| Formula | Symmetry | Case | Theory | Remark | Result |
|---|---|---|---|---|---|
| Ag7Pb | Fm-3m | - | vdW-DF-C09 | - | mean atomic volume 18.1 Å³ per atom |
| BeTe4Zn3 | Pmn2_1 | point defect P_Te | a hydrogen-like model (on r2SCAN+rVV10's band mass) | a hydrogen-like estimate | acceptor ionization energy 0.08 eV; deepest defect level measured from the nearest band edge 0.08 eV |